First-principles data

Calculations on aluminum homoepitaxy on the (100) surface with −2% lattice strain, a growth temperature of 240 K and a growth rate of 0.5 ML/s with PBE hop and exchange barriers with kinetic Monte Carlo yield a fraction of atoms incorporated into the seed layer by exchange of 0.0 %.